How well do first-principles methods describe rock-salt TiN (Fm-3m)?

Thermal expansion at 300 K. Measurements give 9.35 10⁻⁶/K (cubic), 9.4 10⁻⁶/K (mean coefficient), 9.5 10⁻⁶/K (298 to 573 K) and 9.3 10⁻⁶/K (293 to 1273 K). Calculations give 6.527 10⁻⁶/K with DFT-PBEsol, 6.065 10⁻⁶/K with DFT (LDA), 7.1 10⁻⁶/K with fully quasi-harmonic phonons in HSE06 (with r2SCAN's k-mesh correction), 7 10⁻⁶/K with r2SCAN, quasi-harmonic to first order, 7 10⁻⁶/K with DFT-r2SCAN, 5.603 10⁻⁶/K with PET-OMAD-S (machine-learned potential) and 6.9 10⁻⁶/K with first-order quasi-harmonic phonons in HSE06 (with r2SCAN's k-mesh correction).

Melting point. Experiment gives 3200 K (NaCl structure). Calculations give 3945 K with PET-MAD, by thermodynamic integration, by a universal potential and 3911 K with PET-MAD corrected by r2SCAN, by thermodynamic integration.

Transverse speed of sound. Measurements give 5.72 km/s (Brillouin scattering). Calculations give 5.858 km/s with optPBE-vdW, 6.02 km/s with vdW-DF3-opt2, 5.198 km/s with SevenNet-0 (machine-learned potential), 5.119 km/s with SevenNet-l3i5 (machine-learned potential), 5.481 km/s with PET-OMAD-S (machine-learned potential), 6.025 km/s with AM05, 5.9 km/s with DFT-PBE, 5.77 km/s with BLYP, 6.032 km/s with DFT-PBEsol, 6.143 km/s with DFT (LDA), 5.848 km/s with rVV10, 4.282 km/s with GFN1-xTB (tight binding), 6.16 km/s with r2SCAN+D4 and 6.094 km/s with DFT-r2SCAN.

Poisson's ratio. Experiment gives 0.19 (cubic). Calculations give 0.219 with revPBE+D3, 0.226 with rVV10, 0.22 with r2SCAN+D4, 0.225 with BEEF-vdW, 0.224 with vdW-DF-cx, 0.235 with rSCAN, 0.223 with LAK, 0.227 with DFT-HSE06, 0.224 with DFT-r2SCAN, 0.23 with PBE0, 0.227 with DFT-PBEsol, 0.226 with DFT-PBE, 0.292 with SevenNet-l3i5 (machine-learned potential) and 0.229 with DFT (LDA).

Heat capacity at 300 K. Experiment gives 37.07 J/(mol K) (heat capacity, rock-salt, 298 K), 37.1 J/(mol K) (heat capacity, 298.15 K), 37.22 J/(mol K) (heat capacity, 300 K) and 36.2 J/(mol K) (heat capacity). Calculations give 37.4 J/(K mol TiN) with first-order quasi-harmonic phonons in HSE06 (with r2SCAN's k-mesh correction), 36.76 J/(K mol TiN) with PET-OMAD-S (machine-learned potential), 37.8 J/(K mol TiN) with r2SCAN, quasi-harmonic to first order, at constant pressure, with the electrons' part, if any, 37.24 J/(K mol TiN) with DFT-PBEsol, 36.54 J/(K mol TiN) with DFT (LDA) and 37.52 J/(K mol TiN) with DFT-r2SCAN.

C11. Measurements give 631 GPa (cubic) and 625 GPa (cubic). Calculations give 649 GPa with DFT-HSE06, 634.7 GPa with vdW-DF-cx, 634 GPa with SCAN, 631.6 GPa with WC, 580.9 GPa with LAK, 641 GPa with PBE0, 616.7 GPa with rev-vdW-DF2, 578.5 GPa with DFT-PBE, 642.9 GPa with DFT-PBEsol, 566.1 GPa with optPBE-vdW, 694 GPa with DFT (LDA), 665.8 GPa with MS2, 616.5 GPa with DFT-r2SCAN and 648 GPa with PBE+D3.